Computed values

crystal; space group; theory; TDDFT absorption depth at 30.4 nm [nm]; TDDFT absorption depth at 58.4 nm [nm]; TDDFT reflectance at 30.4 nm [%]; TDDFT reflectance at 58.4 nm [%]; attenuation length at λ = 30.4 nm normalized to its value at λ = 58.4 nm
GaAlCl4; I41/a; LDA; 161.9; 13.7; 0.23; 7.0; 11.8